Calculated properties

* Ru$_{3}$Ga$_{2}$B$_{2}$ in Cmmm, #65, +3.6% uniaxial strain along [001]: DFT-r2SCAN d$_{max}$ from Ru to its first coordination shell 2.558 angstrom, strain averaged over the two transverse directions -1.351 %